First-principles data

YAl₂InN₄ (space group P2/m, monoclinic)
functional: PET-OMat-S (machine-learned potential)
conventional cell volume: 88.71 Å³
number of atoms in the cell: 8

ScLiS2 (space group R-3m)
functional: r²SCAN
conventional cell volume (hexagonal axes, 12 atoms): 272.4 Å³

Sn₂GeSi₅ (space group Cmm2, orthorhombic)
functional: PET-OMat-S (machine-learned potential)
conventional cell volume: 387.8 Å³
number of atoms in the cell: 16

NiIn₄ (space group Im3̄m, cubic)
functional: HSE06
conventional cell volume: 229.0 Å³
number of atoms in the cell: 10

tetragonal MgH₂
functional: r²SCAN
conventional cell volume: 60.26 Å³
number of formula units Z: 2

NaI (space group R-3m)
functional: GGA-PBEsol
conventional cell volume (hexagonal axes): 195.9 Å³
number of formula units Z: 3

Rb3ClI2 (space group P-3m1)
functional: AM05
conventional cell volume (6 atoms): 277.8 Å³

NiGeO₃ (space group C2/m, monoclinic)
functional: r2SCAN+U
conventional cell volume (Z = 4): 214.0 Å³
volume per atom: 10.70 Å³

BaNiTe3 (space group P-1)
functional: r²SCAN
conventional cell volume (20 atoms): 661.4 Å³

RhSbS (space group Pmn2₁, orthorhombic)
functional: GGA-PBEsol
conventional cell volume: 112.3 Å³
number of atoms in the cell: 6

CaHfSi2 (space group Amm2)
functional: LDA
conventional cell volume (Z = 2): 148.9 Å³

Cu₄Al₅ (space group P1̄, triclinic)
functional: HSE06
conventional cell volume: 125.8 Å³
number of formula units Z: 1

Mg₂SiGeO₆ (space group P1, triclinic)
functional: PET-OMat-S (machine-learned potential)
conventional cell volume: 113.3 Å³
number of formula units Z: 1

zinc blende SiGe
functional: GGA-PBEsol
conventional cell volume: 170.0 Å³
number of atoms in the cell: 8
volume per atom: 21.25 Å³

BaTaO₃ (space group Pm3̄m, cubic)
functional: GGA-PBEsol
conventional cell volume (Z = 1): 67.55 Å³

Bi₂Ge₂O₇ (space group Fd3̄m, cubic)
functional: MACE-MPA-0 (machine-learned potential)
conventional cell volume: 1078 Å³
number of formula units Z: 8